Simulation summary

Formula	Symmetry	Method	Result
FeMoB	P-62m	MACE-MPA-0 (machine-learned potential)	cell volume V (9 atoms) 92.23 Å³; volume per atom 10.25 Å³
ZnHgCdSe3	Imm2	WC	unit cell volume (12 atoms) 316.8 Å³
Sn3PbSe4	P21/m	r2SCAN+rVV10	volume of the conventional unit cell (Z = 2) 441.0 Å³
CdPb2S3	P-3m1	PET-MAD-S 1.6 (machine-learned potential)	cell volume (12 atoms) 292.7 Å³
HgPd3	P63/mmc	DFT-r2SCAN	unit cell volume 129.4 Å³; number of atoms in the cell 8; volume per atom 16.17 Å³
BaCu2Si	P63/mmc	r2SCAN+SOC	cell volume (8 atoms) 169.8 Å³; volume per atom 21.23 Å³
filled skutterudite Ru4CaP12	-	DFT-r2SCAN	cell volume V 523.3 Å³; number of formula units Z 2
LuBiO2Se	Cmcm	HSE06+D3	cell volume 334.8 Å³; number of atoms in the cell 20